* rubidium sodium yttrium chloride (Rb₂NaYCl₆) (Fm3̄m): r2SCAN+rVV10 heat of formation -2.48 eV per atom
* potassium calcium scandium oxide (KCa₂ScO₄) (Cmmm): r2SCAN+rVV10 heat of formation -3.15 eV per atom